According to PET-OMAD-S (machine-learned potential), Cu2InGaTe2Se2 (P1) has an average volume per atom of 25 Å³ per atom.
At the r²SCAN level, Hf8InPd3 (P4/mmm) shows a ⟨q_Bader⟩(Hf) of 0.76 e, a ⟨q_Bader⟩(Pd) of -1.52 e and a ⟨q_Bader⟩(In) of -0.97 e.
At the r2SCAN + SOC level, electrons in Be2SiO4 (R-3) shows a maximum S²σ/τ at room temperature of 3.0 ×10¹⁰ W/(m K² s), a maximum S²σ/τ at 600 K of 8.2 ×10¹⁰ W/(m K² s) and a maximum S²σ/τ at 900 K of 15 ×10¹⁰ W/(m K² s).
According to r²SCAN, CuNPtSr2 (P4/mmm) has a reflectance at 450 nm of 47 %, a reflectance at 550 nm of 44 %, a reflectance at 633 nm of 42 % and a reflectance at 650 nm of 42 %.
At the r²SCAN level, CoNiP2Sc (I-4m2) shows a log-log slope of magnetic moment versus volume of 1.48 and a B of 168 GPa.
According to r2SCAN+rVV10, a neutral Ga vacancy (VGa) (site 1 of 4) in ordered Ga0.8Al0.2As0.8Sb0.2 (R3m) (30-site supercell, all Δμ = 0 relative to the elemental phases) (remark: doubtful: it includes the strain energy of another functional's geometry) has an E_form of 3.2 eV.
At the r2SCAN+rVV10 level, K2NpS6Sc2 (C2/m) shows a F_vib(50 K) of 36 meV/atom, a F_vib(100 K) of 33 meV/atom, a F_vib(200 K) of 16 meV/atom, a F_vib(298 K) of -10 meV/atom, a F_vib(600 K) of -134 meV/atom and a F_vib(1000 K) of -358 meV/atom.
At the r2SCAN+U level, CuMnNiO4 (Imma) shows a maximum phonon frequency ω_max at the Gamma point (no NAC) of 670 cm^-1, a fraction of the total IR intensity in the strongest line of 35 %, an integrated molar absorption coefficient of the strongest IR line of 1569 km/mol per formula unit, a total IR intensity per unit volume of 63.54 km/mol per Å³ and a frequency ω of the phonon with the highest infrared intensity of 429 cm^-1.